Simulation summary

With linear response in r²SCAN, we obtain for Ca3PdSi3 (space group Cmcm) an electron-phonon coupling constant of 0.43. Calculations on Mg3ZnN (space group Pm-3m) with linear response in r²SCAN yield an electron-phonon coupling constant of 0.39.